First-principles data

crystal  space group  theory  result
hexagonal PbHgSSe  P-6m2  PBE+D3(BJ)  unit cell volume 253.9 Å³; number of atoms in the cell 8
antiperovskite La3InO  -  r2SCAN  volume of the unit cell (Z = 1) 131.6 Å³